First-principles data

r²SCAN gives AgCuIn2S8Sn2 (Imm2) a rms displacement along one axis at 298 K (Ag) of 0.128 Å, a rms displacement along one axis at 298 K (Cu) of 0.145 Å, a rms displacement along one axis at 298 K (In) of 0.104 Å, a rms displacement along one axis at 298 K (Sn) of 0.095 Å and a rms displacement along one axis at 298 K (S) of 0.093 Å.
r²SCAN gives a neutral nitrogen-site vacancy (v_N) (next to 3 Ti, 2 V and 1 Zr) in N6Ti4VZr (P1) (36-atom supercell, elemental reference states) a formation energy of 2.68 eV.
r²SCAN predicts that the (001) surface of As4CdGe2Zn (I-4) (terminated by a half layer of As over ZnGe, from the bulk band edges) has a surface ionization energy of 5.16 eV.
PBEsol+DMFT predicts that a neutral nitrogen-site vacancy (VN) (next to 1 C) in CoC6N6H8O2 (C2/m) (46 atoms/cell) has a largest lasting moment of a d shell in the paramagnet of 2.810 μB and a largest instantaneous moment of a d shell of 2.853 μB.
r2SCAN+rVV10 gives the (120) surface of Ag3TaSe2S2 (Pmn21) a surface energy of 0.25 J/m².
r2SCAN+U gives CsFeMo2O8 (P-3) a shear modulus of 16.5 GPa, a Young's modulus of 36.2 GPa, a Poisson ratio of 0.10, a density of 3.83 g/cm³, a hydrostatic bulk modulus of 14.9 GPa and a universal anisotropy index of 2.1.
r²SCAN gives non-crystalline Si-Y-Al-O-N (cation ratio Si:Y:Al = 51:25:24, N/(N+O) = 0.46) (remark: a learned potential made the glass) a static dielectric constant of 11.1.
derived from DFT (r2SCAN) predicts that Al2AuCuS4 (I-42m) has a band gap of the r2SCAN run from which G0W0 starts of 1.40 eV.